{"compound": "BaCa2(AsO4)2", "space_group": "R-3", "method": "r2SCAN, at 300 K with vibrations", "V(300 K) from r2SCAN with phonon contributions [Å³ per atom]": 13.76}